DFT results

Calculations on Al(Zr)–Al(Zr) in ordered Hf0.5Zr0.5O2 in Pc (ordered alloy phase) with HSE06 yield a binding energy (positive if they attract) (Fermi level at mid-gap) of 0.15 eV and a binding energy (positive if they attract) (Fermi level at the conduction band's bottom) of 0.15 eV.
With r2SCAN, we obtain for Si(Ge)–N(O) in rutile GeO2 (remark: N_O–Si_Ge(+4) has rearranged away from the named sites; the host may rearrange around N_O(+4)) a binding energy (positive if they attract) (N_O(+4) + Si_Ge(0) → N_O–Si_Ge(+4)) of 1.61 eV.
With HSE06, we obtain for N(O)–Mg(Al) in alpha-Al2O3 in R-3c (remark: Mg_Al–N_O(+4) can rearrange into a lower defect; Mg_Al–N_O(+4) may not be converged; N_O(+4) may not be converged) a binding energy (positive if they attract) (Fermi level at the valence band's top) of 1.68 eV.
With HSE06, we obtain for Hf on Si's site next to a vacancy of O in alpha-quartz SiO2 in P3221 (remark: Hf_Si–v_O(+2) may not be converged) a binding energy (positive if they attract) (Fermi level at the valence band's top) of 1.61 eV.
Calculations on interstitial H next to interstitial H in zinc-blende InP in F-43m with HSE06 yield a binding energy (positive if they attract) (Fermi level at the valence band's top) of -0.29 eV, a binding energy (positive if they attract) (Fermi level at mid-gap) of 0.67 eV, a binding energy (positive if they attract) (Fermi level at the conduction band's bottom) of 1.92 eV and a binding energy (positive if they attract) (between neutral defects) of 2.02 eV.
Calculations on Mn(Ga)–C(Ga) in α-GaN with HSE06 yield a binding energy (positive if they attract) (Fermi level at the valence band's top) of 0.10 eV, a binding energy (positive if they attract) (Fermi level at mid-gap) of 0.81 eV, a binding energy (positive if they attract) (Fermi level at the conduction band's bottom) of 0.81 eV and a binding energy (positive if they attract) (between neutral defects) of 2.41 eV.
With HSE06, we obtain for O(N)–O(N) in beta-Si3N4 (remark: some electrons of O_N–O_N(-3) may be the host's own; the host may rearrange around O_N(-3); some electrons of O_N(-3) may be the host's own) a binding energy (positive if they attract) (Fermi level at the conduction band's bottom) of -1.46 eV.
Calculations on Mo(In)–C(O) in bixbyite In2O3 with PBE0 (remark: a level of C_O–Mo_In may be missing) yield a binding energy (positive if they attract) (C_O(+2) + Mo_In(+1) → C_O–Mo_In(+3)) of 0.61 eV.
Calculations on O(C)–Al(Si) in 3C-SiC with HSE06 yield a binding energy (positive if they attract) (Al_Si(-1) + O_C(+2) → Al_Si–O_C(+1)) of 1.81 eV.
With HSE06, we obtain for Si(Ga)–C(O) in beta-Ga2O3 a binding energy (positive if they attract) (C_O(0) + Si_Ga(+1) → C_O–Si_Ga(+1)) of -0.15 eV, a binding energy (positive if they attract) (C_O(-1) + Si_Ga(+1) → C_O–Si_Ga(0)) of 0.53 eV and a binding energy (positive if they attract) (C_O(-2) + Si_Ga(+1) → C_O–Si_Ga(-1)) of 0.90 eV.
With HSE06, we obtain for Mg(Ti)–Al(Ti) in rutile TiO2 (remark: sensitive to the host's soft mode) a binding energy (positive if they attract) (Al_Ti(0) + Mg_Ti(0) → Al_Ti–Mg_Ti(0)) of 0.71 eV and a binding energy (positive if they attract) (Al_Ti(-1) + Mg_Ti(-2) → Al_Ti–Mg_Ti(-3)) of 0.11 eV.
With HSE06, we obtain for Ti(Zr)–Ca(Zr) in baddeleyite (ZrO2) (remark: the host may rearrange around Ca_Zr–Ti_Zr(0); the host may rearrange around Ca_Zr(0)) a binding energy (positive if they attract) (between neutral defects) of 0.51 eV.
With HSE06, we obtain for Ti(Mo)–P(S) in 2H-MoS2 a binding energy (positive if they attract) (P_S(-1) + Ti_Mo(0) → P_S–Ti_Mo(-1)) of -0.25 eV and a binding energy (positive if they attract) (P_S(-1) + Ti_Mo(-1) → P_S–Ti_Mo(-2)) of -0.70 eV.
With PBE0, we obtain for B on Mg's site next to Sc on Mg's site in MgO in Fm-3m a binding energy (positive if they attract) (B_Mg(+1) + Sc_Mg(+1) → B_Mg–Sc_Mg(+2)) of 0.11 eV, a binding energy (positive if they attract) (B_Mg(0) + Sc_Mg(+1) → B_Mg–Sc_Mg(+1)) of 0.45 eV, a binding energy (positive if they attract) (B_Mg(-1) + Sc_Mg(+1) → B_Mg–Sc_Mg(0)) of 0.89 eV and a binding energy (positive if they attract) (B_Mg(-1) + Sc_Mg(0) → B_Mg–Sc_Mg(-1)) of 1.30 eV.
Calculations on V(Hf)–Zr(Hf) in polar orthorhombic HfO2 in Pca21 with HSE06 (remark: the host may rearrange around Zr_Hf–v_Hf(-1); Zr_Hf–v_Hf can rearrange into a lower defect; the host may rearrange around v_Hf(-1); v_Hf can rearrange into a lower defect) yield a binding energy (positive if they attract) (Zr_Hf(0) + v_Hf(-1) → Zr_Hf–v_Hf(-1)) of 0.04 eV.
Calculations on Y(La)–N(O) in hexagonal La2O3 in P-3m1 with r2SCAN (remark: the host may rearrange around N_O–Y_La(+2); the host may rearrange around N_O(+2)) yield a binding energy (positive if they attract) (N_O(+2) + Y_La(0) → N_O–Y_La(+2)) of 0.34 eV.